Computed values

When ordered Al0.25Ga0.75P0.5As0.25Sb0.25 (Pmm2, #25) is calculated with HISS, the polycrystalline longitudinal elastic wave velocity vl is 5.745 km s⁻¹, the polycrystalline transverse sound velocity is 3.375 km s⁻¹ and the θD from elastic constants is 394.1 K.